With r²SCAN+rVV10, we obtain for RuWO6 (No. 14) a unit cell volume (16 atoms) of 190.9 Å³ and a volume per atom of 11.93 Å³.

With r²SCAN, we obtain for ordered Hf0.25Zr0.75O2 (No. 38) a unit cell volume (24 atoms) of 269.1 Å³.

Calculations on Ca3Cu4Ge4 (Immm) with GGA-PBEsol yield a unit cell volume (22 atoms) of 386.8 Å³.

With r²SCAN+U, we obtain for Gd7ScV8F48 (No. 225) a unit cell volume (256 atoms) of 4518 Å³.

With BEEF-vdW, we obtain for MnRh2Ge4 (No. 123) a cell volume (Z = 1) of 108.1 Å³.

With r²SCAN, we obtain for Y3Rh9B2As (No. 164) a conventional cell volume (Z = 1) of 236.7 Å³.

Calculations on LiMnF4 (No. 2) with r²SCAN+U yield a unit cell volume (18 atoms) of 293.9 Å³.

Calculations on KHgSb (P63/mmc) with r²SCAN+rVV10 yield a volume of the unit cell (6 atoms) of 200.3 Å³.

With GGA-PBEsol, we obtain for La2Mn4AlGa3C2 (No. 107) a cell volume V of 348.2 Å³ and a number of formula units Z of 2.

Calculations on Ge3ZrSn2O9 (No. 164) with SevenNet-0 (machine-learned potential) yield a unit cell volume of 216.7 Å³, a number of formula units Z of 1 and a volume per atom of 14.45 Å³.

With MACE-MPA-0 (machine-learned potential), we obtain for In2TaNbO8 (C2) a unit-cell volume of 604.5 Å³ and a number of formula units Z of 4.

Calculations on RhGa4 (No. 114) with r²SCAN yield a cell volume V (Z = 2) of 160.7 Å³ and a volume per atom of 16.07 Å³.